DFT results

DFT-r2SCAN run on TiRh₂Zn [P4/mmm, #123] finished: absorption of a small sphere in water (400 to 700 nm) = 9.3 μm²/μm³, absorption of a small sphere in water (700 to 1350 nm) = 3.9 μm²/μm³
DFT-r2SCAN run on Sr2Au15Sb2 [R-3m] finished: absorption of a small sphere in water (400 to 700 nm) = 23 μm²/μm³, absorption of a small sphere in water (700 to 1350 nm) = 4.1 μm²/μm³